r2SCAN gives the (101) surface of La3IrO7 (Cmcm) (ending in half a plane of O over O and O) a vacuum work function of 4.49 eV.
SCAN0 predicts that Cs2SnCl4Br2 (I4/mmm, No. 139) has a computed band gap of 4.43 eV.
r2SCAN gives LiHgPd2F8 (C2/m, No. 12) a computed band gap of 0.26 eV.
r2SCAN gives the (010) surface of Sr5Rh14B10 (Fmmm) (ending in Sr5Rh4 over 5 B) a vacuum work function of 3.63 eV.
r2SCAN+rVV10 with HSE06 band edges predicts that a V_{Se} center in Ag2HgGeSe3S (Cm, No. 8) (at (0.68, 0, 0.22) on Wyckoff site 2a, growth optimized to form this defect) (remark: further charges may be stable) has an energy of formation for net charge +2 with the electron chemical potential at the VBM of 0.67 eV, an energy of formation for net charge +1 with the electron chemical potential at the VBM of 1.24 eV and an energy of formation for net charge 0 with the electron chemical potential at the VBM of 1.27 eV.
r2SCAN+SOC predicts that HgSnS (P2_1/m, No. 11) (remark: The undoped crystal's own electrons and holes change the coefficient by 10 μV/K or more up to 10²⁰ per cm³ at 300 K, up to 10²⁰ at 600 K and up to 10²⁰ at 900 K, and the second set's often at heavier doping and lower temperature too. Those values hang on the overlap, and on giving electrons and holes the same relaxation time. r2SCAN can close a real gap. HSE06 gives these bands no gap) has a Seebeck coefficient α without doping (third most conductive axis, T = 300 K) of -41 μV K⁻¹, a Seebeck coefficient α without doping (third most conductive axis, T = 600 K) of -62 μV K⁻¹ and a Seebeck coefficient α without doping (third most conductive axis, T = 900 K) of -68 μV K⁻¹.
r2SCAN+rVV10 gives CsLi2I3 (P-4m2) a hole eff. mass (ab plane) of 2.0 m_0 and a c-axis hole mass m_h,c of 25 m_0.
r2SCAN gives MgPdZn (Cmcm) a Fermi-level DOS projected onto Pd 4d orbitals (per eV per Pd atom) of 0.10 and a Fermi-level DOS projected onto Zn 3d orbitals (per eV per Zn atom) of 0.004.
band alignment in G0W0 (on r2SCAN's bands) gives the (110) surface plane of ordered CdTe0.75Se0.25 (I-42m, No. 121) a surface IP (G0W0) of 6.41 eV and a surface one-shot GW electron affinity at the most stable facet of 4.74 eV.
r2SCAN gives Al(SeO4)F (C2/c, No. 15) a hole mass 8° off the bc-plane normal of 2.2 m_0, a hole mass along the b-axis of 2.7 m_0 and a hole eff. mass (8° from c) of 7.1 m_0.
r2SCAN predicts that Hf(SeO3)2 (P21/c) has a Fröhlich polaron constant α of conduction electrons of 3.91, an electron-polaron binding energy E_b of 214 meV, a polaronic electron mass of 2.8 m_0, a Frohlich coupling strength for holes of 5.79 and a mean energy of the longitudinal polar phonons of 52 meV.
r2SCAN gives LaHfFe2 (P2_1/m, No. 11) (remark: the magnetic order is undecided) a maximum local magnetic moment of 2.58 Bohr magnetons, a saturation magnetic polarisation J_s of 0.00 T, a modulus of the electron spin polarization P(E_F) of 0.00 % and an energy by which FM order is favored over the best competing order of -3 meV per magnetic atom.
HSE06 gives Sr2ScTaS6 (P2_1/c, No. 14) a computed band gap of 1.73 eV.
r2SCAN+U predicts that SrCoIrO6 (P312, No. 149) has a free-carrier plasma frequency of 0.38 eV, an rms Fermi velocity ⟨v_F²⟩^(1/2) of 0.66 ×10⁵ m/s, an interconnect figure of merit ρλ of 246 ×10⁻¹⁶ Ω m², a lowest plasma frequency ω_p of 0.21 eV, a largest intraband plasma frequency of 0.44 eV and a resistivity × MFP along the best axis of 188 ×10⁻¹⁶ Ω m².
r2SCAN predicts that MnAu2Zn5 (I4/mmm, No. 139) has a N(E_F) with SOC of 0.29 per eV per atom.
r2SCAN predicts that Mn4FeCo3Al4 (I4mm) (remark: doubtful: it relaxed to a cell whose proportions differ from the given one's by over 8%) has a computed band gap of 0.00 eV.